Calculated properties

| Compound | Space group | Method | Result |
|---|---|---|---|
| SmCuSi | P6₃/mmc, no. 194 | PET-OMat-S (machine-learned potential) | cell volume V 117.8 Å³; number of atoms in the cell 6; volume per atom 19.63 Å³ |
| SmAuSn | P6₃mc, no. 186 | GGA-PBEsol | cell volume V (Z = 2) 143.9 Å³ |
| GaB3N2P2 | Imm2 | PBE+D3(BJ) | cell volume V (Z = 2) 227.8 Å³ |
| Mg₂AgAlSe₄ | I4̄2m, no. 121 | TPSS | cell volume V 414.4 Å³; number of formula units Z 2 |